Computed values

According to r2SCAN meta-GGA, the point defect V_Te⁰ in orthorhombic ruthenium ditelluride (Te-rich conditions) has a unrelaxed formation energy of 3.95 eV and a change of net moment of 0.0 μB.
According to r2SCAN meta-GGA, the point defect V_Sr⁰ in strontium dialuminate (SrAl4O7) (C2/c) (Sr-rich conditions) has a unrelaxed formation energy of 11.66 eV.
According to r2SCAN meta-GGA, the point defect V_Zn⁰ in L21 GeNi2Zn (Zn-rich conditions) (remark: ends as Ni on Zn's site beside a vacancy of Ni) has a unrelaxed formation energy of 0.72 eV and a change of net moment of 0.0 μB.
At the r2SCAN meta-GGA level, the point defect V_O⁰ in CaFe2O4-type strontium indate (O-rich chemical potential, lattice site 4c, frac. coords. [0.48, 0.25, 0.28]) shows a unrelaxed formation energy of 4.82 eV and a change of net moment of 0.0 μB.
At the r²SCAN+rVV10 level, the point defect V_In⁰ in ordered CuIn0.5Al0.5Te2 (I-42m) (In-rich conditions) shows a unrelaxed formation energy of 2.62 eV.
At the r2SCAN meta-GGA level, the point defect V_O⁰ in calcium orthostannate (Ca2SnO4) (Pbam) (4h site at (0.14, 0.81, 0.5), O-rich conditions) shows a unrelaxed formation energy of 5.62 eV and a change of net moment of 0.0 μB.
At the r2SCAN meta-GGA level, the point defect V_Sc⁰ in SSc2Se2 (C2/m) (scandium-rich environment, lattice site 2d at (x, y, z) = (0, 0.5, 0.5)) shows a unrelaxed formation energy of 8.07 eV.
At the r2SCAN meta-GGA level, the point defect V_Ga⁰ in C2GaGeMn4 (P-6m2) (Ga-rich conditions) shows a unrelaxed formation energy of 2.00 eV and a change of net moment of 0.5 μB.
According to r²SCAN+rVV10, the point defect V_Te⁰ in defect chalcopyrite zinc aluminum telluride (Te-rich conditions) has a unrelaxed formation energy of 3.85 eV and a change of net moment of 0.0 μB.
At the r2SCAN meta-GGA level, the point defect V_S⁰ in scandium oxysulfide (Sc2O2S) (P6_3/mmc) (S-rich conditions) shows a unrelaxed formation energy of 4.44 eV and a change of net moment of 0.0 μB.
According to r2SCAN meta-GGA, the point defect V_Sr⁰ in monazite-type strontium selenate (Sr-rich conditions) has a unrelaxed formation energy of 13.04 eV and a change of net moment of 2 μB.
According to r2SCAN meta-GGA, the point defect Vac_B⁰ in B3CoV (Cmcm) (B-rich chemical potential, lattice site 4c, frac. coords. [0, 0.47, 0.25]) has a unrelaxed formation energy of 1.45 eV and a change of net moment of 0.0 μB.
According to r2SCAN meta-GGA, a neutral F vacancy in InF3 (R-3c) (F-rich) has a unrelaxed formation energy of 5.35 eV and a change of net moment of 1 μB.
According to r2SCAN meta-GGA, the point defect V_Si⁰ in calcium magnesium silicide (CaMgSi) (Pnma) (Si-rich conditions) has a unrelaxed formation energy of 2.66 eV.
According to r²SCAN+rVV10, a neutral Cd vacancy in Mg3CdTe4 (P-43m) (Cd-rich) has a unrelaxed formation energy of 3.55 eV and a change of net moment of 2 μB.
According to r2SCAN meta-GGA, the point defect V_Cr⁰ in CrLa2O6 (C2/c) (Cr-rich conditions) has a unrelaxed formation energy of 16.00 eV and a change of net moment of 0.0 μB.
At the r2SCAN meta-GGA level, the point defect V_Y⁰ in In4Pt4Y (P6_3/mmc) (Y-rich conditions) shows a unrelaxed formation energy of 5.23 eV.
According to r2SCAN meta-GGA, a neutral Ru vacancy in Sr3Ru2O7 (I4/mmm) (Ru-rich) has a unrelaxed formation energy of 4.46 eV and a change of net moment of 1.5 μB.
At the r2SCAN meta-GGA level, a neutral Ba vacancy in Ba3Y2Cu2PtO10 (C2/m) (site 4i at 0.15 0 0.54, Ba-rich) shows a unrelaxed formation energy of 8.33 eV and a change of net moment of 2 μB.
At the r2SCAN meta-GGA level, a neutral Al vacancy in Zr2AlC MAX phase (P63/mmc) (Al-rich) shows a unrelaxed formation energy of 2.64 eV and a change of net moment of 0.0 μB.
According to r2SCAN meta-GGA, the point defect V_La⁰ in Ba4Cu6La2O13 (Fmmm) (La-rich conditions) has a unrelaxed formation energy of 13.18 eV.
According to r²SCAN+rVV10, the point defect V_Cd⁰ in stannite CdCu2SiTe4 (Cd-rich conditions) has a unrelaxed formation energy of 1.75 eV and a change of net moment of 0.0 μB.
According to r2SCAN meta-GGA, the point defect V_S⁰ in Na2S2Zn (Ibam) (S-rich conditions) has a unrelaxed formation energy of 4.03 eV and a change of net moment of 0.0 μB.
According to r2SCAN meta-GGA, the point defect V_Pd⁰ in MoSi2-type PdZr2 (I4/mmm) (Pd-rich conditions) has a unrelaxed formation energy of 2.31 eV and a change of net moment of 0.0 μB.
According to r2SCAN meta-GGA, the point defect V_Gd⁰ in GdO2 (C2/m) (Gd-rich conditions) has a unrelaxed formation energy of 14.70 eV and a change of net moment of 4 μB.
According to r²SCAN+rVV10, the point defect V_Ba⁰ in Au2BaS2 (I4_1/amd) (Ba-rich conditions) has a unrelaxed formation energy of 7.30 eV and a change of net moment of 0.0 μB.
At the r2SCAN meta-GGA level, a neutral O vacancy in monoclinic CuNb2O6 (P21/c) (site 4e at 0.44 0.08 0.84, O-rich) shows a unrelaxed formation energy of 4.86 eV.
At the r2SCAN meta-GGA level, a neutral Ca vacancy in CaSn(BO3)2 (R-3) (Ca-rich) shows a unrelaxed formation energy of 12.24 eV and a change of net moment of 2 μB.
At the r2SCAN meta-GGA level, the point defect V_Se⁰ in Chevrel-phase Mo3Se4 (Se-rich chemical potential, lattice site 6c, frac. coords. [0, 0, 0.22]) shows a unrelaxed formation energy of 2.82 eV and a change of net moment of 0.0 μB.
According to r2SCAN meta-GGA, a neutral Gd vacancy in Gd2BiO2 (I4/mmm) (Gd-rich) has a unrelaxed formation energy of 8.73 eV and a change of net moment of 7 μB.
At the r2SCAN meta-GGA level, the point defect V_U⁰ in Co3SiU2 (P6_3/mmc) (U-rich conditions) shows a unrelaxed formation energy of 3.20 eV and a change of net moment of 5.3 μB.
According to r2SCAN meta-GGA, the point defect V_Mo⁰ in CGaMo2 MAX phase (P6_3/mmc) (Mo-rich conditions) has a unrelaxed formation energy of 1.52 eV and a change of net moment of 0.0 μB.